Computed values

a-TiO$_{2}$-SrO-ZrO$_{2}$-HfO$_{2}$ (22 mol% SrO, 15 mol% ZrO$_{2}$ and 9 mol% HfO$_{2}$, balance TiO$_{2}$)
functional: r2SCAN
remark: a learned potential made the glass
static dielectric constant: 21.844

Ta$_{2}$La$_{3}$N$_{5}$Se$_{2}$ in #139
functional: r2SCAN shifted to the HSE06 gap
theoretical onset above band gap: 0.02 eV
onset of direct absorption at 10 per μm: 2.19 eV
direct absorption at 589 nm: 8.8 per μm
efficiency of an ideal solar cell 0.5 μm thick by direct absorption: 26.6 %

W$_{2}$TlCs$_{3}$S$_{8}$ in #164
functional: r2SCAN+rVV10
field gradient Vzz (Tl): -4.79 ×10²¹ V/m²
field gradient's asymmetry (Tl): 0.00
field gradient Vzz (W): -5.69 ×10²¹ V/m²
field gradient's asymmetry (W): 0.00

B2NiO6Pt in R-3, no. 148
functional: HSE06
sizes of the largest moments within atomic spheres (Ni): 1.74 μB

CuBa$_{2}$As$_{3}$ in #69
functional: r2SCAN+rVV10
formation energy: -0.92 eV per atom

ScYO$_{2}$S in #99
functional: r2SCAN
remark: signs depend on the cell's orientation
piezoelectric strain coefficient (d15): 10.4 pC/N
piezoelectric strain coefficient (d31): -0.3 pC/N
piezoelectric strain coefficient (d33): 3.1 pC/N

HgMg$_{3}$S$_{4}$ in #215
functional: r2SCAN
strongest infrared line: 325 cm-1
strongest infrared line's intensity: 1268 km/mol
total infrared intensity: 3000 km/mol
highest polar longitudinal frequency: 406 cm-1

Hg4BeSe5 in I-4
functional: HSE06
theoretical least direct gap: 0.61 eV

ScMg2ZrCu2Au2 in P-4m2
functional: r2SCAN
shear modulus: 38.0 GPa
Young's modulus: 102 GPa
Poisson ratio: 0.34
density: 8.44 g/cm³
hydrostatic bulk modulus: 106 GPa
universal anisotropy index: 0.99

In$_{3}$Ag$_{2}$CuMg$_{3}$ in #189
functional: r2SCAN
field gradient Vzz (Mg): 0.30 ×10²¹ V/m²
field gradient's asymmetry (Mg): 0.96
quadrupole coupling size (Mg): 1.45 MHz
highest NQR line (Mg): 0.386 MHz
field gradient Vzz (Cu): 1.98 ×10²¹ V/m²
field gradient's asymmetry (Cu): 0.00

In$_{2}$PbS$_{4}$ in #62, at T = 300 K
functional: r2SCAN
frequency below which heat is carried in 100 nm grains (50%): 50 cm-1
frequency below which heat is carried in 100 nm grains (90%): 163 cm-1

stannite-type SnMgCu$_{2}$S$_{4}$, antisite Sn on the Mg sublattice
functional: r2SCAN with HSE06 band edges
remark: further charges may be stable
zero phonon line (hole capture at charge 0): 0.84 eV
relaxation energy (hole capture at charge 0): 0.27 eV
mean phonon energy (hole capture at charge 0): 25 meV
lower bound on the Huang Rhys factor (hole capture at charge 0): 10.9
classical barrier to nonradiative capture (hole capture at charge 0): 0.29 eV
emission peak if radiative (hole capture at charge 0): 0.57 eV

CdMo$_{3}$ in #223
functional: r2SCAN
formation energy: 0.35 eV per atom

layered LiCoO2 in R-3m, no. 166, at T = 300 K
functional: r2SCAN+U
median free path (heat carriers): 29 nm
median speed (heat carriers): 5.1 km/s
median lifetime (heat carriers): 5.4 ps

AlCuEr in #189
functional: r2SCAN
nearest neighbours (Cu–Al): 2.57 Å
nearest neighbours (Er–Cu): 2.88 Å

vacancy-ordered double perovskite TiCs$_{2}$Cl$_{6}$, at T = 300 K
functional: r2SCAN+rVV10
cubic forces at classical thermal displacements percent of harmonic: 22
four phonon percent of heat carrying phonons scattering: 16
tunnelling percent of conductivity: 12